Simulation summary

We ran PBEsol+DMFT at 600 K with a fixed double counting, paramagnetic on MnBe3 intermetallic in I4/mmm, tetragonal (double counting: fixed, bands: pbesol, kelvin: 600) and found that its DMFT mass renormalization is 1.95, its γ_DMFT per f.u. is 11.1 mJ/(mol K²), its largest persistent on-site moment along one axis in the paramagnetic DMFT solution is 0.67 μ_B and its largest single-axis instantaneous local moment from dynamical mean-field theory is 1.81 μ_B.